DFT results

compound & space group & system & functional & theoretical band gap [eV] \\
\hline
ZrRu6Si4 & P-6m2 & - & DFT-HSE06 & 0.0 \\
Ca1 F6 K2 Mg1 & Fm-3m, cubic & - & PBE0-1/3 & 10.7 \\
C3 N1 Sc2 Ta2 & I4/mmm, tetragonal & - & DFT-r2SCAN & 0.0 \\
Al2 Ga1 In1 P4 & Cm, monoclinic & - & DFT-r2SCAN & 1.9 \\
Ag7 Ge1 & Fm-3m, cubic & - & DFT-r2SCAN & 0.0 \\
Ge1 O5 Pu1 Sr1 & C2/c, monoclinic & - & DFT-HSE06 & 3.1 \\
W3MoO12 & I4mm & at 12 GPa & DFT-HSE06 & 1.5 \\
As1 Rh1 V1 & Pnma, orthorhombic & - & DFT-r2SCAN & 0.1 \\
As4 Ir2 Sr3 & C2/m, monoclinic & - & DFT-HSE06 & 0.0 \\
As3 Ga3 In2 N2 & Imm2, orthorhombic & - & DFT (LDA) & 0.0 \\
Ag1 Al2 Cu1 S4 & I-42m, tetragonal & - & DFT-HSE06 & 2.6 \\
Nb3 Pd2 & I4/mmm, tetragonal & - & DFT-HSE06 & 0.0 \\
Au1 La1 O3 & P21/m, monoclinic & (100) surface, film thickness 7.6 Å & HSEsol & 3.3 \\
ordered K0.2Na0.8I & Immm, orthorhombic & - & LAK & 4.4 \\
C11H7N & P21, monoclinic & under 1.5 GPa pressure & DFT (LDA) & 2.5 \\
UZr2S6 & P-31m & - & DFT-HSE06 & 1.7 \\